First-principles data

According to hybrid DFT (HSE06), interstitial H in BaGe4O9 (P321) (remark: The perfect crystal gains by a distortion that a defect or a carrier set off in another calculation, so it is probably unstable at 0 K, and these numbers are for the undistorted form) has a (−1/+1) CTL above the VBM of 4.30 eV and a (−1/+1) CTL below the CBM of 0.96 eV.

At the DD-RSH-CAM level, Mg substituting for Dy in dysprosium iodate (P21/c, monoclinic) (remark: further charges may be stable; 4f levels left out) shows a (−1/0) CTL above the VBM of 1.71 eV and a (−1/0) CTL below the CBM of 4.62 eV.

At the hybrid DFT (HSE06) level, Se on the Cd site in ordered Mg0.25Cd0.75Se (P-43m, cubic) shows a (−2/−1) CTL above the VBM of 1.95 eV and a (−2/−1) CTL below the CBM of 0.08 eV.

According to r2SCAN with HSE06 band edges, interstitial Cu in wurtzite BP (P63mc) has a (0/+1) CTL above the VBM of 1.65 eV and a (0/+1) CTL below the CBM of 0.06 eV.

According to r2SCAN+rVV10 with HSE06 band edges, the Hg vacancy in ordered Hg0.5Cd0.5S (Pmn21, orthorhombic) (remark: further charges may be stable) has a (+2/+4) CTL above the VBM of 0.09 eV, a (+2/+4) CTL below the CBM of 1.15 eV, a (0/+2) CTL above the VBM of 0.52 eV, a (0/+2) CTL below the CBM of 0.72 eV, a (−2/0) CTL above the VBM of 0.69 eV and a (−2/0) CTL below the CBM of 0.55 eV.

At the hybrid DFT (HSE06) level, a native Au interstitial in AuAgBa4O6 (Cmcm, orthorhombic) (remark: further charges may be stable) shows a (0/+1) CTL above the VBM of 2.03 eV, a (0/+1) CTL below the CBM of 1.03 eV, a (−1/0) CTL above the VBM of 2.12 eV and a (−1/0) CTL below the CBM of 0.94 eV.

At the hybrid DFT (HSE06) level, the K vacancy in DyKS2 (R-3m, rhombohedral) (remark: further charges may be stable; 4f levels left out) shows a (−1/+1) CTL above the VBM of 0.45 eV and a (−1/+1) CTL below the CBM of 2.77 eV.

According to r2SCAN with HSE06 band edges, interstitial Ti in zinc-blende ZnSe (F-43m) (remark: further charges may be stable) has a (+1/+2) CTL above the VBM of 1.41 eV and a (+1/+2) CTL below the CBM of 1.01 eV.

At the hybrid DFT (HSE06) level, K substituting for Ba in ZnBa3ON2 (P4/mmm, tetragonal) (1a site at (0, 0, 0)) shows a (−1/0) CTL above the VBM of 0.00 eV and a (−1/0) CTL below the CBM of 1.29 eV.

At the PBE0 level, the complex formed by Li substituting for Al and Li substituting for Al in aluminum nitride (remark: the host may rearrange around Li_Al–Li_Al(0); Li_Al–Li_Al can rearrange into a lower defect) shows a (−1/0) CTL above the VBM of 2.03 eV.

At the hybrid DFT (HSE06) level, the N vacancy in ordered In0.125Al0.875N (Cm, monoclinic) (4b position, fractional coordinates 0.03, 0.27, 0.19) (remark: further charges may be stable) shows a (−1/0) CTL above the VBM of 4.33 eV and a (−1/0) CTL below the CBM of 0.22 eV.

According to DFT (r2SCAN), the complex formed by B substituting for Si and an O interstitial defect in 4H-silicon carbide (remark: B_Si–O_i can rearrange into a lower defect) has a (−1/0) CTL above the VBM of 0.75 eV.